Calculated properties

crystal & symmetry & method & result \\
\hline
triclinic C$_6$H$_{11}$N$_3$O$_6$ & #2 & r2SCAN+rVV10 & average net Bader charge per C atom 0.72 e; average net Bader charge per H atom 0.27 e; average net Bader charge per O atom -0.91 e; average net Bader charge per N atom -0.58 e \\
cubic Nb$_3$Al$_3$C & #227 & r2SCAN & average net Bader charge per Nb atom 0.86 e; average net Bader charge per Al atom -0.25 e; average net Bader charge per C atom -1.85 e \\
triclinic C$_{12}$H$_{18}$N$_2$O$_3$S & #2 & r2SCAN+rVV10 & average net Bader charge per C atom 0.13 e; average net Bader charge per H atom 0.12 e; average net Bader charge per O atom -1.36 e; average net Bader charge per N atom -1.39 e; average net Bader charge per S atom 3.20 e \\
RbVF3 & Pm-3m & r2SCAN+U & average net Bader charge per Rb atom 0.90 e; average net Bader charge per V atom 1.62 e; average net Bader charge per F atom -0.84 e \\
tetragonal Nb$_4$FeGe$_3$ & #140 & r2SCAN & average net Bader charge per Nb atom 0.78 e; average net Bader charge per Fe atom 0.18 e; average net Bader charge per Ge atom -1.10 e \\
monoclinic RuSnSb$_6$ & #12 & r2SCAN+rVV10 & average net Bader charge per Ru atom -0.46 e; average net Bader charge per Sn atom 0.42 e; average net Bader charge per Sb atom 0.01 e \\
orthorhombic MoFe$_2$B$_4$ & #71 & r2SCAN & average net Bader charge per Mo atom 1.06 e; average net Bader charge per Fe atom 0.53 e; average net Bader charge per B atom -0.53 e \\
monoclinic K$_2$Li$_2$SrF$_7$ & #12 & r2SCAN & average net Bader charge per K atom 0.89 e; average net Bader charge per Li atom 0.91 e; average net Bader charge per Sr atom 1.73 e; average net Bader charge per F atom -0.76 e \\
triclinic BaSi$_7$P$_{10}$ & #1 & r2SCAN & average net Bader charge per Ba atom 1.48 e; average net Bader charge per Si atom 2.06 e; average net Bader charge per P atom -1.59 e \\
orthorhombic KMoF$_6$ & #71 & r2SCAN+U & average net Bader charge per K atom 0.94 e; average net Bader charge per Mo atom 3.02 e; average net Bader charge per F atom -0.66 e \\
orthorhombic Nb$_3$W$_{13}$ & #38 & r2SCAN & average net Bader charge per Nb atom 0.72 e; average net Bader charge per W atom -0.17 e \\
MgNiFe4O8 & #160 & r2SCAN+U & average net Bader charge per Mg atom 1.75 e; average net Bader charge per Ni atom 1.31 e; average net Bader charge per Fe atom 1.90 e; average net Bader charge per O atom -1.33 e \\
triclinic C$_{10}$H$_{10}$N$_2$O$_4$ & #2 & r2SCAN+rVV10 & average net Bader charge per C atom 0.61 e; average net Bader charge per H atom 0.11 e; average net Bader charge per O atom -1.17 e; average net Bader charge per N atom -1.27 e \\
Li2CdSnS4 & Pmn21 & r2SCAN & average net Bader charge per Li atom 0.89 e; average net Bader charge per Cd atom 0.95 e; average net Bader charge per Sn atom 1.63 e; average net Bader charge per S atom -1.09 e \\
orthorhombic La$_2$RhPtSi$_4$ & #38 & r2SCAN & average net Bader charge per La atom 1.48 e; average net Bader charge per Rh atom -0.79 e; average net Bader charge per Pt atom -1.39 e; average net Bader charge per Si atom -0.20 e \\
triclinic C$_{20}$H$_{22}$AuF$_6$N$_2$O$_6$Sb & #2 & r2SCAN+rVV10 & average net Bader charge per N atom -1.34 e; average net Bader charge per H atom 0.07 e; average net Bader charge per Au atom 0.59 e; average net Bader charge per Sb atom 3.39 e; average net Bader charge per C atom 0.42 e; average net Bader charge per O atom -1.16 e \\
Mg6PtAu2 & Immm & r2SCAN & average net Bader charge per Mg atom 1.50 e; average net Bader charge per Pt atom -3.37 e; average net Bader charge per Au atom -2.81 e \\
orthorhombic CsK$_2$LiI$_4$ & #63 & r2SCAN+rVV10 & average net Bader charge per Cs atom 0.83 e; average net Bader charge per K atom 0.82 e; average net Bader charge per Li atom 0.89 e; average net Bader charge per I atom -0.84 e \\
hexagonal LaNi$_3$Au$_2$ & #191 & r2SCAN & average net Bader charge per La atom 1.65 e; average net Bader charge per Ni atom -0.07 e; average net Bader charge per Au atom -0.73 e \\
Ga5P3Te3 & Pmm2 & r2SCAN+rVV10 & average net Bader charge per Ga atom 0.81 e; average net Bader charge per P atom -0.89 e; average net Bader charge per Te atom -0.46 e \\
hexagonal Sc$_2$Ni$_3$Ru & #194 & r2SCAN & average net Bader charge per Sc atom 1.52 e; average net Bader charge per Ni atom -0.64 e; average net Bader charge per Ru atom -1.11 e \\
hexagonal Y$_2$TeSe & #194 & r2SCAN+rVV10 & average net Bader charge per Y atom 1.63 e; average net Bader charge per Te atom -1.48 e; average net Bader charge per Se atom -1.79 e \\
Zr2Ru5B2Sb & P4/mbm & r2SCAN & average net Bader charge per Zr atom 1.71 e; average net Bader charge per Ru atom -0.60 e; average net Bader charge per B atom -0.35 e; average net Bader charge per Sb atom 0.26 e \\
TiPt4Zn3 & Pmma & r2SCAN & average net Bader charge per Ti atom 1.64 e; average net Bader charge per Pt atom -0.86 e; average net Bader charge per Zn atom 0.61 e \\